Simulation summary

## BaCaAs2 in P-6m2, at 300 K
r2SCAN+rVV10 results
frequency below which heat is carried in 100 nm grains (50%): 61 cm-1
frequency below which heat is carried in 100 nm grains (90%): 102 cm-1

## cubic PbIrHfLi in F-43m
DD-r2SCANH results
calculated band gap: 1.38 eV

## orthorhombic GaReSi(110) surface in Fdd2
DFT-r2SCAN results
surface energy: 1.98 J/m²

## monoclinic V6LiO13 in C2/m
r2SCAN+U results
field gradient Vzz (Li): 0.09 ×10²¹ V/m²
field gradient's asymmetry (Li): 0.65
quadrupole coupling size (Li): 0.086 MHz
highest NQR line (Li): 0.046 MHz

## trigonal CdTlRbCl6 in P312
r2SCAN+rVV10 results
electrons per atom (filled shells, Rb 4p): 6.0
band centre from the valence band top (filled shells, Rb 4p): -8.16 eV
electrons per atom (filled shells, Tl 6s): 1.0
band centre from the valence band top (filled shells, Tl 6s): -5.47 eV
electrons per atom (filled shells, Tl 6p): 1.3
electrons per atom (filled shells, Cd 4d): 10

## orthorhombic Zn6AuTi5 in Immm
DFT-r2SCAN results
mean Bader charge (Ti): 1.01 e
mean Bader charge (Au): -1.12 e
mean Bader charge (Zn): -0.66 e

## orthorhombic Zn2Pt2Rh2VNb in C222
PBEsol+DMFT results
largest lasting moment of a d shell in the paramagnet: 0.980 μB
largest instantaneous moment of a d shell: 2.064 μB
mass enhancement of the quasiparticles: 1.655

## monoclinic MoLuO4 in C2/c
r2SCAN+U results
distance to the next valence band of its spin: 0.03 eV

## monoclinic Ca5BaTe6 in C2/m
r2SCAN+rVV10 results
shear modulus: 24.8 GPa
Young's modulus: 61.6 GPa
Poisson ratio: 0.24
density: 4.51 g/cm³
hydrostatic bulk modulus: 39.6 GPa
universal anisotropy index: 0.73

## trigonal PaPtFeO6 in P-31c
r2SCAN+U results
energy above hull: 135 meV/atom
density: 8.91 g/cm³
formation energy with spin-orbit coupling: -2.138 eV/atom

## HfZrO4 in Pc, F on O's site next to a vacancy of Hf, an ordered alloy
DFT-r2SCAN results
remark: the host may rearrange around F_O–v_Hf(0); F_O–v_Hf can rearrange into a lower defect
transition level above valence band (0/-3): 0.88 eV

## monoclinic TeSO4 in Cc
DFT-r2SCAN results
powder d: 5.69 pm/V
largest d with pump and harmonic polarised alike: 10.6 pm/V
Miller ratio: 0.220 pm/V

## monoclinic Ti3Zr2HfN6 in C2/m
DFT-r2SCAN results
volume: 10.7 Å³ per atom

## TiTaSn4 in I4/mcm
DFT-r2SCAN results
mean Bader charge (Ti): 1.14 e
mean Bader charge (Ta): 0.44 e
mean Bader charge (Sn): -0.39 e

## monoclinic CrMg5Se6 in C2/m
DFT-r2SCAN results
electron density of states mass: 4.1 m_e
effective density of conduction states at 300 K: 2.1e+20 per cm³
distance to the next conduction band of its spin: 0.82 eV
hole mass: 1.5 m_e
hole density of states mass: 2.7 m_e
effective density of valence states at 300 K: 1.1e+20 per cm³

## inverse Heusler GaCoFe2
r2SCAN+D4 results
spin moment of Fe: 2.77 μB
spin moment of Co: 1.53 μB

## monoclinic manganese bismuth selenide in C2/m
r2SCAN+rVV10 results
electrons per atom (filled shells, Bi 6s): 2.0
band centre from the valence band top (filled shells, Bi 6s): -10.37 eV
electrons per atom (filled shells, Bi 6p): 2.3
electrons per atom (filled shells, Mn 3d): 5.3
band centre from the valence band top (filled shells, Mn 3d): -3.08 eV
electrons per atom (filled shells, Se 4p): 4.7

## Sc2Pd6Pt in Fmmm
DFT-r2SCAN results
states at Fermi level with spin-orbit coupling: 0.43 per eV per atom

## Ba8N2S in C2/m
r2SCAN+rVV10 results
field gradient's asymmetry (N): 0.05
field gradient's asymmetry (S): 0.18

## tetragonal In2PdBaGe in I4mm
DFT-r2SCAN results
states at the Fermi level per eV per atom of its element (Ba 5d): 0.37
states at the Fermi level per eV per atom of its element (Pd 4d): 0.21
states at the Fermi level per eV per atom of its element (In 5s): 0.10
states at the Fermi level per eV per atom of its element (In 5p): 0.30
states at the Fermi level per eV per atom of its element (Ge 4s): 0.022
states at the Fermi level per eV per atom of its element (Ge 4p): 0.43

## Cd2Zn3S2Te3 in R3m, +2.4% biaxial strain in the (0001) plane, other dimensions held
DD-RSH-CAM results
calculated smallest direct gap: 1.280 eV

## P-31c Ti6O(0001) on P-3m1 Ba5Ta4O15(0001)
r2SCAN+rVV10 results
shortest distance across: 1.96 Å
interface dipole: 2.91 eV

## BiOI monolayer supported on RuO2(110)
r2SCAN+rVV10 with HSE06 band edges results
remark: this method failed a lab check: a barrier's change between two contacts, against spectra
hole barrier: 1.766 eV

## hexagonal AuSrSb in P-6m2
r2SCAN+rVV10 results
field gradient Vzz (Sr): -0.82 ×10²¹ V/m²
field gradient's asymmetry (Sr): 0.00
quadrupole coupling size (Sr): 6.03 MHz
highest NQR line (Sr): 1.01 MHz
field gradient Vzz (Sb): -23.4 ×10²¹ V/m²
field gradient's asymmetry (Sb): 0.00

## monoclinic ScLiOS in P21/c
DFT-r2SCAN results
electron mass (along c): 1.4 m_e
electron mass (along b): 1.8 m_e
electron mass (normal to the bc plane): 5.9 m_e

## tetragonal tantalum dioxide in I41/a
DFT-r2SCAN results
electron Frohlich coupling: 0.699
electron polaron binding: 40 meV
electron polaron mass: 0.72 m_e
mean longitudinal polar phonon: 57 meV

## tetragonal SnNiNb2 in P4/mmm
DFT-r2SCAN results
volume: 16.7 Å³ per atom

## monoclinic AlSc2Y2N5 in C2/m
DFT-r2SCAN results
electron effective mass: 0.28 electron masses

## Mo2Ir in I4/mmm
DFT-r2SCAN results
density: 13.99 g/cm³
mean distance to the nearest neighbour: 2.722 Å
lattice constant a: 2.722 Å
lattice constant c: 12.31 Å
mean distance from the Ir site to its 12 nearest neighbours: 2.734 Å

## Rb2NaNiF6 in I4/mmm
r2SCAN+U results
mean spins with what they induce (Ni): 1 μB

## LiScAuAl in F-43m
DFT-PBEsol results
bulk modulus: 99 GPa

## orthorhombic AgCu9 in Cmmm
DFT-r2SCAN results
interband ε2 (0.5 eV): 14
interband ε2 (0.75 eV): 3.3
interband ε2 (1 eV): 1.3
interband ε2 (1.25 eV): 0.60
interband ε2 (1.5 eV): 0.37
interband ε2 (2 eV): 7.3